Computed values

Ni5ZnGaGe (space group Pmm2) | r2SCAN | conventional cell volume (8 atoms): 91.28 Å³
FePt4Cd (space group P4/mmm) | r2SCAN | conventional cell volume (Z = 1): 92.34 Å³
HfSe5 (space group Cmcm) | SevenNet-l3i5+D3(BJ) (machine-learned potential) | conventional cell volume: 608.4 Å³ | number of formula units Z: 4 | volume per atom: 25.35 Å³
HfRh4Zn2Si (space group P4/mmm) | HSE06 | conventional cell volume: 111.1 Å³ | number of atoms in the cell: 8